DFT results

orthorhombic UGe2 [Cmmm] | r²SCAN | bulk modulus: 81 GPa
monoclinic U2Mo2C3 [C2/m] | PBEsol | bulk modulus: 202 GPa
rhombohedral SrMn4S8 [R-3m] | r²SCAN | bulk modulus: 39 GPa
Hg2SnSiAs4 [I-4] | PBEsol | bulk modulus: 60 GPa
HfTiIn2 [P4/mmm] | r²SCAN | bulk modulus: 101 GPa
orthorhombic Cu2GaAl2 [Pmmn] | r²SCAN | bulk modulus: 112 GPa
trigonal Ce2O2Te [P-3m1] | MACE-MPA-0 (machine-learned potential) | bulk modulus: 79 GPa
rhombohedral Li2Ta4O11 [R-3c] | r²SCAN | bulk modulus: 170 GPa
tetragonal Sc5HfAl4 [P4/mmm] | r²SCAN | bulk modulus: 82 GPa
rhombohedral Ce2(C3H2O6)3·6H2O [R32] | r2SCAN+rVV10 | bulk modulus: 39 GPa
monoclinic LuScAl4S8 [C2/m] | PBEsol | bulk modulus: 81 GPa
cubic KTaO3 [Pm-3m] | r2SCAN+rVV10 | bulk modulus: 214 GPa; vs measured: bulk modulus = 235 GPa (cubic perovskite, adiabatic)
La2YAs2 [R-3m] | r²SCAN | bulk modulus: 50 GPa
hexagonal Sr2LaMnGeF5 [P6_3mc] | r2SCAN+U | bulk modulus: 68 GPa
NaTaN2 [R3] | r²SCAN | bulk modulus: 49 GPa
trigonal Zr10Ge7 [P-31m] | r²SCAN | bulk modulus: 130 GPa
monoclinic BaSe3 [C2/m] | PET-OMat-S (machine-learned potential) | bulk modulus: 36 GPa
Y2In2Se5 [P3m1] | r2SCAN+rVV10 | bulk modulus: 29 GPa
tetragonal SmCu2Ge2 [I4/mmm] | r²SCAN | bulk modulus: 110 GPa
Pd5AgAu2 [Cmmm] | EAM (force field) | bulk modulus: 172 GPa
triclinic Ba3Sr4Ca5 [P-1] | r²SCAN | bulk modulus: 11 GPa
rhombohedral SrMgAgZn [R3m] | r²SCAN | bulk modulus: 36 GPa
pyrite-type PtSb2 [Pa-3] | r²SCAN | bulk modulus: 118 GPa
monoclinic RhGeS3 [P2_1/m] | r2SCAN+rVV10 | bulk modulus: 50 GPa
NiAu2Sb6 [P-31m] | r2SCAN+rVV10 | bulk modulus: 84 GPa
orthorhombic Hf2TiNi4Ge4 [Immm] | MACE-MPA-0 (machine-learned potential) | bulk modulus: 160 GPa
cubic HfRuIrGa [F-43m] | r²SCAN | bulk modulus: 232 GPa
trigonal GeMn2F6 [P-31m] | MACE-MPA-0 (machine-learned potential) | bulk modulus: 77 GPa
tetragonal MnAuZn2 [I-4m2] | r²SCAN | bulk modulus: 112 GPa
trigonal SrCd2F6 [P-31m] | SevenNet-0 (machine-learned potential) | bulk modulus: 59 GPa
orthorhombic HfRh6Al5 [Cmmm] | r²SCAN | bulk modulus: 208 GPa
hexagonal La2Co2I [P-6m2] | MACE-MPA-0 (machine-learned potential) | bulk modulus: 47 GPa